Calculated properties

[r²SCAN+rVV10] a-Hf–La–O–N (22.2 at.% Hf, 16.8 at.% La, 43.9 at.% O and 17.1 at.% N) (remark: a learned potential made the glass): density = 7.99 g/cm³
[r²SCAN+rVV10] hexagonal C(0001) deposited on NaErS2(0001) (remark: this method failed a lab check: work of separation): work of separation = 0.311 J/m²